First-principles data

When the (31$\bar{1}$) face of monoclinic Zn$_2$Ti$_3$O$_8$ (C2/m, no. 12) (top layer O, then O and Ti) is calculated with DFT (r2SCAN), the scalar surface stress ½ Tr f (positive if tensile) is 0.0 N/m. When monoclinic Sc$_6$Bi$_5$Te (C2/m, no. 12) is calculated with isotropic Eliashberg theory in r2SCAN, the isotropic Eliashberg T$_c$ is 0.0 K. We ran DFT (r2SCAN) on tetragonal NiRh$_2$Pd (P4/mmm, no. 123) and found that its principal component of the electric field gradient at the palladium site is 0.68 ×10²¹ V/m², its asymmetry parameter η of the Pd EFG tensor is 0.00, its magnitude of the Pd quadrupole coupling constant is 10.9 MHz and its position of the highest-frequency peak in the palladium NQR spectrum is 3.26 MHz. We ran DFT (r2SCAN) on orthorhombic SrLuCuSe$_2$S (Cmcm, no. 63) and found that its d$_{NN}$(Cu–S) is 2.37 angstrom, its d$_{NN}$(Cu–Se) is 2.44 angstrom, its d$_{NN}$(Lu–S) is 2.70 angstrom and its d$_{NN}$(Sr–S) is 3.02 angstrom.